Calculated properties

HSE gives orthorhombic lithium aluminum telluride LiAlTe2 (space group Pna21, #33) a unit cell volume (Z = 4) of 481.3 Å³.
GGA-PBEsol predicts that tetragonal intermetallic Ta4NbW5 (space group P4/mmm, #123) has a unit cell volume of 164.9 Å³, a number of formula units Z of 1 and a volume per atom of 16.49 Å³.
vdW-DF3-opt2 gives rhombohedral zinc hafnium oxide ZnHfO3 (space group R3c, #161) a unit cell volume (hexagonal axes) of 349.8 Å³ and a number of formula units Z of 6.
GGA-PBEsol predicts that cubic intermetallic TaAl (space group P213, #198) has a unit cell volume (8 atoms) of 135.3 Å³.
GGA-PBEsol predicts that tetragonal strontium copper gallium silicide SrCuGaSi2 (space group I-4m2, #119) has a unit cell volume (Z = 2) of 180.0 Å³ and a volume per atom of 18.00 Å³.
MACE-MPA-0 (machine-learned potential) predicts that ZrCo2As2 (space group I4/mmm) has a unit cell volume of 149.1 Å³, a number of atoms in the cell of 10 and a volume per atom of 14.91 Å³.
GGA-PBE gives LiNiAl2 (space group Fm-3m) a unit cell volume (Z = 4) of 204.1 Å³.
r²SCAN gives monoclinic ordered In0.625Ga0.375As (space group C2/m, #12) a unit cell volume (32 atoms) of 685.8 Å³ and a volume per atom of 21.43 Å³.
r²SCAN predicts that orthorhombic intermetallic WCo5 (space group Amm2, #38) has a unit cell volume of 138.6 Å³ and a number of atoms in the cell of 12.
optB88-vdW gives tetragonal BAlP2 (space group P-4m2, #115) a unit cell volume of 64.36 Å³ and a number of atoms in the cell of 4.
r2SCAN+D3(BJ) gives hexagonal TiClI3 (space group P63mc, #186) (remark: doubtful: two programs disagree under rev-vdW-DF2) a unit cell volume (10 atoms) of 411.2 Å³ and a volume per atom of 41.12 Å³.
B3LYP predicts that hexagonal barium manganese oxide BaMnO3 (space group P63mc, #186) has a unit cell volume of 141.4 Å³ and a number of atoms in the cell of 10.
HSE gives InTlF6 (space group R-3) a unit cell volume (hexagonal axes, 24 atoms) of 399.9 Å³.
GGA-PBEsol predicts that RuPdSi2 (space group Pmc21) has a unit cell volume of 110.4 Å³, a number of formula units Z of 2 and a volume per atom of 13.80 Å³.
r2SCAN-L gives ZrRuCoAl (space group F-43m) a unit cell volume (16 atoms) of 234.2 Å³.
r²SCAN gives cubic zirconium cobalt boride ZrCo3B (space group Pm-3m, #221) a unit cell volume of 56.57 Å³ and a number of formula units Z of 1.